Simulation summary

Formula & Space group & Functional & S_vib at 50 K [J/(mol K)] & S_vib at 100 K [J/(mol K)] & S_vib at 200 K [J/(mol K)] & S_vib at 298 K [J/(mol K)] & S_vib at 600 K [J/(mol K)] & S_vib at 1000 K [J/(mol K)] \\
\hline
NiAs-type CoSe & P63/mmc & r2SCAN & 6.4 & 23.4 & 51.4 & 69.8 & 103.8 & 129.2 \\
zinc iron iridium oxide ZnFeIrO₆ & P3̄1c & r2SCAN+U & 10.8 & 41.4 & 109.8 & 171.0 & 306.0 & 414.9 \\